First-principles data

compound, symmetry, system, method, remark, result, observed
Sn4TiS4Se6, P3m1, -, PET-OMAD-S+D3(BJ) (machine-learned potential), -, atomic volume 21.9 A^3/atom, -
PtSnS, Pca2₁, T = 300 K, r²SCAN, -, lattice thermal conductivity 13 W/(m·K); lattice thermal conductivity κ_pure of isotopically pure material 14 W/(m·K); phonon thermal conductivity κph in grains of size 100 nm 6.5 W/(m·K); lattice heat diffusivity 6.7 mm²/s; ρc_v 1.97 MJ/(m³ K); heat-capacity-weighted mean anharmonic linewidth relative to frequency (%) 0.33, -
YBiSe₃, P2₁/m, "Mg-for-Y substitution, optimal growth conditions for forming the defect", r²SCAN+rVV10 with HSE06 band edges, -, formation energy with the Fermi level at midgap 0.26 eV, -
BaAgScS₃, Pnma, -, r²SCAN, -, "b-axis hole mass mh,b 0.42 m₀; mh* along c 1.6 m₀; a-axis hole mass mh,a 3.0 m₀", -
Ta2Nb3Pt, Cmmm, -, r²SCAN, -, average distance from Ta to its 8 nearest neighbors 2.830 Å, -
Ca₂BiO₂(AsO₄), Cmc2₁, -, r²SCAN, -, "square root of the a-axis mean-square displacement of As at 298 K 0.089 Å; As rms displacement from equilibrium along b, ⟨u_b²⟩^(1/2), at 298 K 0.082 Å; square root of the c-axis mean-square displacement (MSD) of As at 298 K 0.072 Å; square root of the a-axis mean-square displacement of O at 298 K 0.108 Å; O rms displacement from equilibrium along b, ⟨u_b²⟩^(1/2), at 298 K 0.112 Å; square root of the c-axis mean-square displacement (MSD) of O at 298 K 0.096 Å", -
OsSi, Pm3̄m, -, r²SCAN, -, B0 320 GPa, -
SrMg2Cu2, C2/m, -, r²SCAN, -, magnitude of e²qQ/h at the Mg site 5.85 MHz; highest ν_NQR(Mg) 1.75 MHz; Vzz(Cu) 4.16 ×10²¹ V/m²; asymmetry parameter η of the Cu EFG tensor 0.17; magnitude of e²qQ/h at the Cu site 22.1 MHz; highest ν_NQR(Cu) 11.1 MHz, -
TiCrIr6, P-6m2, -, r²SCAN, -, magnetization M 0.00 μ_B/atom, -
HfZrO, P2₁/c, -, r²SCAN, -, average net Bader charge per Hf atom 0.62 e; average net Bader charge per Zr atom 0.87 e; average net Bader charge per O atom -1.49 e, -
BiNiTeO₆, P3̄1c, -, r²SCAN, -, enthalpy of formation -1.18 eV atom⁻¹, -
Na₂AcNpO₆, P2₁/c, -, r²SCAN shifted to the HSE06 gap, -, refractive index n (λ → ∞) 2.01; electronic dielectric constant 4.05; refractive index at a wavelength of 589 nm 2.08; optical birefringence (λ → ∞) 0.014; optical birefringence at 589 nm 0.014; reciprocal dispersive power 19, -
Sr3Pd2Cu3, Cmcm, -, r²SCAN, -, C_abs/V of a small sphere in water (400–700 nm) 26 μm²/μm³; C_abs/V of a small sphere in water (700–1350 nm) 8.6 μm²/μm³, -
La6Mg2ON, Fm-3m, -, r²SCAN+rVV10, -, number of electrons in occupied 5d states per La atom 2.2; mean energy of the filled lanthanum 5d states measured from the Fermi level -1.19 eV; number of electrons in occupied 4f states per La atom 0.1; mean energy of the filled lanthanum 4f states measured from the Fermi level -1.85 eV; number of electrons in occupied 2p states per O atom 4.7; mean energy of the filled oxygen 2p states measured from the Fermi level -4.99 eV, -
wurtzite GaN, -, pair made of an As-for-N substitution and a Li-for-Ga substitution, HSE06, As_N–Li_Ga(+4) can rearrange into a lower defect; As_N–Li_Ga(+4) may not be converged; As_N–Li_Ga can rearrange into a lower defect; a lower state of As_N–Li_Ga(+4) may be missing, total magnetization for charge state q = +4 0 μ_B, -
TaTi, P4/mmm, "(3,3) superlattice", r²SCAN, -, atomic volume 17.6 A^3/atom, -
Li₆SbO₅I, F4̄3m, -, LDA, -, atomic volume 12.4 A^3/atom, -
Cu₆₄La₂₃Al₁₃ metallic glass, -, -, r²SCAN, a learned potential made the glass; this method failed its lab check, thermal conductivity κ at 100 K 2.03 W/(m·K); thermal conductivity κ at 150 K 2.90 W/(m·K); thermal conductivity κ at 200 K 3.76 W/(m·K); thermal conductivity κ at 250 K 4.61 W/(m·K); thermal conductivity κ at 400 K 7.18 W/(m·K); thermal conductivity κ at 500 K 8.90 W/(m·K), -
Gd2RuO6, C2/c, -, r²SCAN, -, magnetization M 0.00 μ_B/atom, -
chalcopyrite ZnSiAs₂, -, "gap: HSE06, wavelength: 589, thickness: 500", r²SCAN with independent particles and HSE06's gap, -, polarization anisotropy of the absorption onset 0.13 eV; absorption coefficient at 589 nm 0.01 per μm; theoretical maximum solar cell efficiency for a film 500 nm thick 12.0 %; electronic contribution to the relative permittivity at the independent-particle level 10.28, electronic permittivity = 10.308 (in the basal plane)
(131)-oriented CeNiGe₂ surface, Cmcm, Ni termination above Ge, r²SCAN, -, local moment on the cerium atoms nearest the surface 0.99 μ_B, -
Sr₂YZn₄Si₄, Immm, -, r²SCAN, -, "L* 72; CIELAB a* 0.00; yellowness (b*) -4; CIE 1976 a,b chroma 4", -
BaNiGa2, R-3m, -, r²SCAN, -, B0 60 GPa, -
Sc₂GeS, I4₁/amd, temperature: 300, r²SCAN, "without scattering by electrons; metallic, and in good metals electrons carry most of the heat; the lattice part leaves out scattering by electrons, so may be too high", "lattice thermal conductivity along the most conductive direction at 300 K (BTE, r2SCAN) 22.08 W/(m·K); isotopically pure average lattice thermal conductivity at 300 K (r2SCAN, BTE) 21.52 W/(m·K); lattice thermal conductivity along the a axis at 300 K from the Boltzmann transport equation with r2SCAN 22.08 W/(m·K); lattice thermal conductivity along the b axis at 300 K (BTE, r2SCAN) 22.08 W/(m·K); lattice thermal conductivity κL in the c direction at 300 K from the phonon BTE with the r2SCAN functional 16.71 W/(m·K)", -